At the r²SCAN+rVV10 level, CdK₂Br₄ (P2₁, monoclinic) shows a zz component of the Cd electric-field-gradient tensor in its principal axis system of 4.53 ×10²¹ V/m² and an EFG asymmetry parameter η at the Cd site of 0.77.
At the r2SCAN meta-GGA level, CuPd₉Sb₂ (P4/mmm, tetragonal) shows a real part of the dielectric function at 633 nm of -8.8 and an imaginary part of the dielectric function at 633 nm of 27.